First-principles data

crystal & space group & method & lightness (L*) & redness (a*) & yellowness (b*) & C* (CIELAB color) \\
\hline
LaRh2Zn3 & P6/mmm & DFT (r2SCAN) & 80 & 1 & 4 & 4 \\
AlAu$_{4}$Y$_{2}$Zn$_{3}$ & No. 115 & DFT (r2SCAN) & 84 & -2 & 21 & 21 \\
Ag$_{2}$Al$_{7}$Sc$_{3}$ & No. 166 & DFT (r2SCAN) & 81 & 0.00 & 1 & 1 \\
Sc3Ir & Immm & DFT (r2SCAN) & 75 & -1 & 6 & 6 \\